Calculated properties

| formula | symmetry | system | theory | V_RPBE [Å3/atom] | E_form (GGA-RPBE) [eV per atom] |
|---|---|---|---|---|---|
| CuZr₄P | #124 | compare: mixture | RPBE | 19.34 | -0.560 |